First-principles data

- Mg2CdZnTe4 (space group Cm): PBEsol conduction-band effective mass 0.13 m0
- RaAuTeF (space group P4/nmm): EV93 conduction-band effective mass 0.34 m0
- PN2F5 (space group P1): PBEsol+D3 (remark: doubtful) conduction-band effective mass 3.05 m0
- Cs2MnGeBr6 (space group Fm-3m): r2SCAN+U+rVV10 conduction-band effective mass 0.36 m0